| crystal | symmetry | method | result | measured |
|---|---|---|---|---|
| LuMnNi4 | P63mc | DFT-r2SCAN | volume 13 A^3/atom | - |
| VSO3 | Pnma | DFT-PBE | volume 11 A^3/atom | - |
| rutile (TiO2) | - | PBEsol, of the electrons alone, at long wavelengths | refractive index (RI) 2.808; optical birefringence 0.253 | refractive index = 2.6 (rutile, single crystal, at 1000 nm), size of the birefringence = 0.287 (rutile, at 589 nm) |
| SrIn2As2 | P63/mmc | DFT-HSE06 | theoretical smallest direct gap 0.28 eV | - |